## A15 Ta₃Ge
r2SCAN results
volume of the unit cell (8 atoms): 136.8 Å³

## AlGa5P4As2 [Cm]
PBEsol results
volume of the unit cell (24 atoms): 503.6 Å³